## WPb3O6 (P21/c, no. 14), (011) face
HSE06, as a correction to r²SCAN+rVV10 results
surface ionisation energy by HSE06: 6.07 eV
surface electron affinity by HSE06 at the most stable face: 2.82 eV

## Ag3AsS4 (Pmn21, no. 31), (010) face
HSE06, as a correction to r²SCAN+rVV10 results
surface ionisation energy by HSE06: 6.27 eV
surface electron affinity by HSE06 at the most stable face: 4.56 eV